According to r2SCAN meta-GGA, tetragonal Au4Ge3InSr2 (space group P-4m2) has a states at Fermi level with spin-orbit coupling of 0.37 per eV per atom. According to r2SCAN meta-GGA, rhombohedral AlBaCuPt (space group R3m) has a states at Fermi level with spin-orbit coupling of 0.54 per eV per atom. According to r2SCAN meta-GGA, cubic HfRh2Sc (space group Fm-3m) has a states at Fermi level with spin-orbit coupling of 0.78 per eV per atom and a cohesive energy with spin-orbit coupling of 6.13 eV/atom. At the r2SCAN+rVV10 level, Sn5SbSe7 (space group Cmcm) shows a states at Fermi level with spin-orbit coupling of 0.37 per eV per atom.